Li2BeF4 (space group R-3) by optB86b-vdW -> unit-cell volume (hexagonal axes, Z = 18) 1389 Å³
magnesium silicon arsenide (space group P3m1, No. 156) by MACE-MPA-0 (machine-learned potential) -> unit-cell volume 100.9 Å³, number of atoms in the cell 4, volume per atom 25.23 Å³
In3PAsSb (space group C2, No. 5) by SevenNet-0 (machine-learned potential) -> unit-cell volume 367.1 Å³, number of atoms in the cell 12, volume per atom 30.59 Å³
VPt3 (space group Pm-3m, No. 221) by MEAM (force field) -> unit-cell volume (4 atoms) 57.72 Å³